Simulation summary

## BeSnAsP (I2₁2₁2₁), oxygen-for-phosphorus substitution
r2SCAN with HSE06 band edges results
remark: further charges may be stable
(+1/-1) CTL above the VBM: 0.15 eV
(+1/-1) CTL below the CBM: 1.22 eV
(-1/-2) CTL above the VBM: 1.21 eV
(-1/-2) CTL below the CBM: 0.17 eV

## NiGe(BO₃)₂ (R-3), temperature: 300
Boltzmann equation in PET-OMat, on a structure that the potential relaxed and DFT didn't results
remark: without scattering by spins
MLIP-based phonon thermal conductivity in the b direction at room temperature from Boltzmann transport theory: 17.18 W/m·K
c-axis lattice thermal conductivity at room temperature from the Boltzmann transport equation with a machine-learned potential: 12.98 W/m·K

## CsTl₂VCl₆ (R-3)
r2SCAN+U+rVV10 results
V–Cl nearest-neighbor distance: 2.39 angstrom
Tl–Cl nearest-neighbor distance: 3.13 angstrom
Cs–Cl nearest-neighbor distance: 3.34 angstrom

## CdTlAsSe (R3m)
PBEsol results
volume per atom: 29.3 Å^3/atom